Within r2SCAN, HfNbAg2Ge4 in Imma is found to have a heat of formation of -0.22 eV atom⁻¹.

V_Ba in Ba6SnNb4O18 (barium tin niobium oxide) in R-3m (6c site at fractional coordinates (0, 0, 0.36), growth optimized for forming this defect) was studied in r²SCAN with HSE06 band edges (remark: further charges may be stable), where its midgap formation energy equals 0.89 eV.